Calculations on MgIn₄Sn₄ [I4/mmm] with r2SCAN yield a mean Bader charge (Mg) of 1.44 e, a mean Bader charge (In) of 0.04 e and a mean Bader charge (Sn) of -0.41 e. Calculations on Al₂O₃ (alumina) [C2/c] with r2SCAN yield a mean Bader charge (Al) of 2.58 e and a mean Bader charge (O) of -1.72 e. Calculations on Ag₂ZnCl₅ [C2/c] with r2SCAN+rVV10 yield a mean Bader charge (Ag) of 0.75 e, a mean Bader charge (Zn) of 1.19 e and a mean Bader charge (Cl) of -0.54 e. With r2SCAN, we obtain for CoSi₆₄ [P-43m] a mean Bader charge (Co) of 0.12 e and a mean Bader charge (Si) of 0.00 e. With r2SCAN, we obtain for SrCu₉Ga₄ [I4/mcm] a mean Bader charge (Sr) of 1.41 e, a mean Bader charge (Cu) of -0.19 e and a mean Bader charge (Ga) of 0.07 e. Calculations on C3H5CdCl3N2 [C2/c] with r2SCAN+rVV10 yield a mean Bader charge (Cd) of 1.22 e, a mean Bader charge (C) of 0.31 e, a mean Bader charge (N) of -0.84 e, a mean Bader charge (H) of 0.31 e and a mean Bader charge (Cl) of -0.67 e. With r2SCAN, we obtain for Cu₅Au₂Si [I4/mmm] a mean Bader charge (Cu) of 0.13 e, a mean Bader charge (Au) of -0.38 e and a mean Bader charge (Si) of 0.11 e. With r2SCAN+rVV10, we obtain for SrCa2AgN [P4/mmm] a mean Bader charge (Sr) of 1.29 e, a mean Bader charge (Ca) of 1.32 e, a mean Bader charge (Ag) of -1.86 e and a mean Bader charge (N) of -2.06 e.